Simulation summary

crystal  symmetry  method  result
CaRhAsF  #129  PBEsol  unit cell volume 129.5 Å³; number of atoms in the cell 8; volume per atom 16.19 Å³
Mo5W  #123  GAM  unit cell volume 94.56 Å³; number of atoms in the cell 6; volume per atom 15.76 Å³
Ag2Sn  Fm-3m  PBEsol  unit cell volume (Z = 4) 262.4 Å³
In3N2As  P63mc  LDA  unit cell volume (12 atoms) 223.0 Å³
PbZrO3  I4/mcm  PBE  unit cell volume (Z = 4) 288.8 Å³
La4Pd3Ga  #25  r²SCAN  unit cell volume 210.2 Å³; number of atoms in the cell 8; volume per atom 26.28 Å³
ordered PtS1.6Se0.4  #164  HSE06+D3  unit cell volume (15 atoms) 287.3 Å³; volume per atom 19.15 Å³
Ca4Bi3SbO14  #12  SevenNet-0 (machine-learned potential)  unit cell volume (44 atoms) 632.2 Å³
NiWP2  #194  r²SCAN  unit cell volume 107.4 Å³; number of formula units Z 2
SrCaGe  P4/nmm  SevenNet-l3i5 (machine-learned potential)  unit cell volume (Z = 2) 193.4 Å³
ordered Sn0.1Si0.9  #82  PET-OMat-S (machine-learned potential)  unit cell volume (20 atoms) 432.6 Å³; volume per atom 21.63 Å³
Ti  Im-3m  PBEsol  unit cell volume (2 atoms) 33.17 Å³; volume per atom 16.58 Å³
ordered InAs0.5P0.5  #129  PBEsol  unit cell volume 171.1 Å³; number of atoms in the cell 8
CuMn2O3  #2  r²SCAN+U  unit cell volume 139.8 Å³; number of formula units Z 2
Cd2ZnSe3  P3m1  Stillinger-Weber (force field)  unit cell volume (12 atoms) 310.7 Å³
YbBr2  P-3m1  r²SCAN+D3(BJ)  unit cell volume (Z = 1) 95.14 Å³
Sc2Te3  #148  SCAN+rVV10  unit cell volume (hexagonal axes) 904.3 Å³; number of formula units Z 6; volume per atom 30.14 Å³
AgGaTe2  #140  PBEsol  unit cell volume 399.1 Å³; number of formula units Z 4; volume per atom 24.94 Å³
NbSn12  #65  r²SCAN  unit cell volume 717.1 Å³; number of formula units Z 2; volume per atom 27.58 Å³
Al5InP4As2  #8  PBE+D3  unit cell volume (24 atoms) 534.3 Å³; volume per atom 22.26 Å³
SrCa(CO3)2  C2/c  r²SCAN  unit cell volume (40 atoms) 500.4 Å³
ordered Cd0.75Hg0.25S  #38  r²SCAN  unit cell volume 410.2 Å³; number of atoms in the cell 16
Ta5Ge3  #140  revTPSS  unit cell volume 519.7 Å³; number of atoms in the cell 32; volume per atom 16.24 Å³
Mo2SnS6  #164  rev-vdW-DF2  unit cell volume (9 atoms) 173.2 Å³; volume per atom 19.24 Å³